Simulation summary

Within r2SCAN meta-GGA, Ni5SnAs2 in Immm is found to have a unit-cell volume (16 atoms) of 214.8 Å³.

Within r2SCAN meta-GGA, Cs2K4Zn2O5 in C2/m is found to have a volume of the conventional unit cell of 546.5 Å³, a number of atoms in the cell of 26 and a volume per atom of 21.02 Å³.

Within PBEsol+D3(BJ), HgZn3S3Se in R3m is found to have a unit-cell volume (hexagonal axes, 24 atoms) of 500.8 Å³.

HfTiSi in P4/nmm was studied in DFT (PBEsol), where its unit-cell volume equals 100.3 Å³, its number of formula units Z equals 2 and its volume per atom equals 16.72 Å³.